r2SCAN run on ZnInON (Pca2₁) finished: averaged Zn self-IFC = 152 N/m, averaged In self-IFC = 252 N/m, averaged O self-IFC = 169 N/m, averaged N self-IFC = 245 N/m